With HSE06, we obtain for Al2B4As3PSb2 in Cm a volume of the unit cell (24 atoms) of 425.8 Å³ and a volume per atom of 17.74 Å³. With PBEsol, we obtain for CaCd2Al2Se6 in P1 a volume of the unit cell of 308.6 Å³ and a number of formula units Z of 1. Calculations on Zr4HfC2N3 in I4/mmm with PBEsol yield a volume of the unit cell of 241.7 Å³ and a number of formula units Z of 2. With PET-OMat-S (machine-learned potential), we obtain for monoclinic LaTlInBiSe4 in P2/m, no. 10 a volume of the unit cell (8 atoms) of 252.6 Å³. With SevenNet-l3i5 (machine-learned potential), we obtain for Sr3HfSn2O9 in P4/mmm a volume of the unit cell of 210.1 Å³ and a number of atoms in the cell of 15. Calculations on In3Al3Sb2As4 in P3m1 with PET-OMAD-S+D3(BJ) (machine-learned potential) yield a volume of the unit cell (Z = 1) of 320.6 Å³ and a volume per atom of 26.71 Å³. With PBEsol, we obtain for Ta2Ti3WRu6 in Immm a volume of the unit cell (24 atoms) of 353.3 Å³. With PBEsol, we obtain for Ti2ZrC in C2/m a volume of the unit cell of 121.4 Å³ and a number of formula units Z of 2. With PBEsol, we obtain for hexagonal Cs4RbKBi2 in P-62m, no. 189 a volume of the unit cell of 1249 Å³ and a number of formula units Z of 3. With r²SCAN, we obtain for orthorhombic La2NiZn5 in Cmcm, no. 63 a volume of the unit cell (32 atoms) of 632.0 Å³. Calculations on orthorhombic CuPuZrS4 in Imma, no. 74 with r²SCAN yield a volume of the unit cell (28 atoms) of 622.7 Å³ and a volume per atom of 22.24 Å³. With WC, we obtain for fcc copper a volume of the unit cell (4 atoms) of 46.01 Å³.